DFT results

According to r2SCAN meta-GGA, intermetallic Y3MgIr3Zn2 in Amm2 has a C11 of 155 GPa, a C12 of 98.9 GPa, a C13 of 96.3 GPa, a C22 of 160 GPa, a C23 of 76.7 GPa and a C33 of 162 GPa.
According to HSE06 + spin-orbit coupling, electron transport in rubidium mercury palladium bromide (Rb2Hg2PdBr8) in C2/m has a Seebeck coefficient at 600 K and a carrier concentration of 1e+18 cm⁻³ of -700 μV K⁻¹, a Seebeck coefficient at 600 K and a carrier concentration of 1e+19 cm⁻³ of -501 μV K⁻¹, a Seebeck coefficient at 600 K and a carrier concentration of 1e+20 cm⁻³ of -302 μV K⁻¹ and a Seebeck coefficient at 600 K and a carrier concentration of 1e+21 cm⁻³ of -95 μV K⁻¹.
At the r2SCAN meta-GGA level, intermetallic La9MgIn2 in P4/mmm shows a 5d-projected electron count per La site in the occupied bands of 2.3, a centre of gravity of the occupied La 5d states with respect to the Fermi energy of -0.97 eV, a 4f-projected electron count per La site in the occupied bands of 0.1, a centre of gravity of the occupied La 4f states with respect to the Fermi energy of -0.69 eV, a 5s-projected electron count per In site in the occupied bands of 1.2 and a centre of gravity of the occupied In 5s states with respect to the Fermi energy of -5.16 eV.
According to r2SCAN meta-GGA, a disordered solid solution of BaNb0.25Zr0.75O3 in Pm-3m has a mixing energy of 11.6 meV atom⁻¹, a regular-solution coefficient of the mixing energy of 0.309 eV per shared site, a net magnetic spin moment μ_spin of 0.03 μB per atom, a calculated density of 6.30 g/cm³ and an excess volume relative to Vegard's law of 0.1 %.
At the r2SCAN meta-GGA level, cubic trivanadium silicide shows an intensity reflection coefficient at 450 nm of 59 %, an intensity reflection coefficient at 550 nm of 59 %, an intensity reflection coefficient at 633 nm of 60 % and an intensity reflection coefficient at 650 nm of 60 %.
According to GGA-PBEsol, LaMo2Si2C in P4/mmm has a density of states within about 0.2 eV of the Fermi energy of 0.486 states/eV per atom.
According to HSE06 hybrid DFT, zinc cobalt tungsten oxide (Zn2CoWO6) in R3 has a computed bandgap energy of 3.33 eV.
According to r2SCAN+U, NaFePO4 in Pnma (at 300 K) has a κL ∥ a (within one 100 nm grain) of 2.0 W m⁻¹ K⁻¹, a b-axis κph within one 100 nm crystallite of 3.8 W m⁻¹ K⁻¹ and a κL ∥ c (within one 100 nm grain) of 2.8 W m⁻¹ K⁻¹.
According to r2SCAN meta-GGA, TaNiP8 in P-31c (remark: metallic, and in good metals electrons carry most of the heat) has a B/G of 1.40, a longitudinal speed of sound of 7.11 km/s, a speed of sound (transverse waves) of 4.30 km/s, an average acoustic velocity of 4.75 km/s, a Debye temperature of 571 K and a κ_min of 1.4 W m⁻¹ K⁻¹.
At the r2SCAN+rVV10 level, La4BiSb2P in P2/m shows an ε2 at 3 eV excluding the intraband (Drude) term of 11 and an ε2 at 5 eV excluding the intraband (Drude) term of 9.4.
According to harmonic phonons in HSE06 (as a correction to r2SCAN's), Al4SiO8 in C2/m has a HSE06-calculated single-axis √⟨u²⟩ of O at T = 298 K of 0.063 Å and an average O phonon frequency (HSE06) of 548 cm-1.
At the r2SCAN+rVV10 shifted to the HSE06 gap level, barium actinium uranium arsenide (Ba3Ac2UAs6) in C2/m shows a long-wavelength refractive index of 3.31, a high-frequency dielectric constant ε∞ of 11.0, an optical constant n at 589 nm of 3.63, a long-wavelength Δn of 0.150, a birefringence (λ = 589 nm) of 0.403 and a direct absorption onset at α = 1 μm⁻¹ of 1.21 eV.